First-principles data

formula & symmetry & functional & result \\
\hline
cubic Al4 Cu1 Ni3 & Im$\bar{3}$m & DFT-LDA & unit-cell volume (16 atoms) 184.1 Å³ \\
BaPbSn2O6 & Fm-3m & MACE-MPA-0 (machine-learned potential) & cell volume 571.8 Å³; number of formula units Z 4; volume per atom 14.30 Å³ \\
tetragonal Al4 Ni3 Ru1 & P4/mmm & HSE06 hybrid DFT & volume of the conventional unit cell 96.91 Å³; number of atoms in the cell 8 \\
c-BN & - & BEEF-vdW & volume of the conventional unit cell 47.68 Å³; number of atoms in the cell 8 \\
monoclinic Cl2 Co1 & Cm & r2SCAN+rVV10 & unit cell volume (24 atoms) 496.1 Å³ \\
orthorhombic Ru2 Ti1 W1 & Pmma & MACE-MPA-0 (machine-learned potential) & unit cell volume 118.2 Å³; number of atoms in the cell 8; volume per atom 14.78 Å³ \\
monoclinic Cd3 Pb1 S4 & Cm & MACE-MPA-0 (machine-learned potential) & cell volume (16 atoms) 438.6 Å³ \\
triclinic Bi8 In3 Ir1 O28 Sb1 Ta3 & P1 & HSE06 hybrid DFT & unit-cell volume (Z = 1) 625.2 Å³ \\
tetragonal La2 Mg1 Y1 & I$\bar{4}$m2 & mBEEF & cell volume 255.5 Å³; number of formula units Z 2 \\
tetragonal Mo3 Ta2 & I4/mmm & r2SCAN meta-GGA & volume of the conventional unit cell 164.4 Å³; number of formula units Z 2 \\
tetragonal Bi1 Na2 Pb1 Tl4 & I4/mmm & DFT (PBEsol) & volume of the unit cell 444.2 Å³; number of formula units Z 2 \\
rhombohedral Al5 As3 Ga2 P4 & R3m & DFT (PBEsol) & conventional cell volume (hexagonal axes) 899.1 Å³; number of formula units Z 3 \\